Q: What does r2SCAN+SOC give for orthorhombic HfN2Ti2 [Immm]?
A: The conventional cell volume is 122.9 Å³ and the number of atoms in the cell is 10.

Q: What does r2SCAN+U give for cubic Be4Cr3O13 [P-43m]?
A: The conventional cell volume (Z = 1) is 397.4 Å³ and the volume per atom is 19.87 Å³.

Q: What does GFN1-xTB (tight binding) give for hexagonal SiSn [P63mc]?
A: The conventional cell volume is 110.0 Å³ and the number of formula units Z is 2.

Q: What does MACE-MPA-0 (machine-learned potential) give for trigonal ordered In0.5Al0.25Ga0.25As [P3m1]?
A: The conventional cell volume is 212.9 Å³ and the number of atoms in the cell is 8.